Simulation summary

Ti2CrNiRh2Al2 (P-4m2)
functional: DFT-r2SCAN
magnitude of the Cr quadrupole coupling constant: 1.36 MHz
highest Cr NQR frequency: 0.681 MHz
EFG tensor eigenvalue Vzz for Ni: -0.81 ×10²¹ V/m²
EFG asymmetry (Ni): 0.00
magnitude of the Ni quadrupole coupling constant: 3.16 MHz
highest Ni NQR frequency: 1.58 MHz

Ba4HfTi3O12 (I4mm), electrons
functional: r2SCAN + SOC
maximum power factor per unit relaxation time (PF/τ) for Seebeck magnitudes ≥ 100 μV/K at room temperature: 8.4 ×10¹⁰ W/(m K² s)

BaAlSiH (P3m1)
functional: r2SCAN + SOC
remark: The undoped crystal's own electrons and holes change the coefficient by 10 μV/K or more up to 10¹⁹ per cm³ at 900 K, and the second set's often at heavier doping and lower temperature too. Those values hang on the gap, and on giving electrons and holes the same relaxation time. r2SCAN usually makes a gap too narrow. HSE06 gives these bands a gap of 1.18 eV
intrinsic a-axis conductivity per unit relaxation time (σa/τ) at T = 600 K: 0.0016 ×10¹⁸ per Ω m s
intrinsic a-axis conductivity per unit relaxation time (σa/τ) at T = 900 K: 0.065 ×10¹⁸ per Ω m s
σcc/τ at zero doping and T = 600 K: 0.00055 ×10¹⁸ per Ω m s
σcc/τ at zero doping and T = 900 K: 0.025 ×10¹⁸ per Ω m s

CaAl2Si6O16·5H2O (P2_1)
functional: DFT-r2SCAN
splitting of the top two valence bands: 0.00 eV